DFT results

Task: estimate the HSE06 hybrid DFT result for a vacancy on the oxygen site (V_{O}) in glassy lanthanum-aluminum-oxygen (20 at.% La, 20 at.% Al and 60 at.% O) (site-to-site average) (remark: this method missed its lab check; a learned potential made the glass; often inside a band).
Answer: vertical CTL (-1 → -2) vs. VBM 5.84 eV and EC − Et, vertical transition -1 → -2 -0.61 eV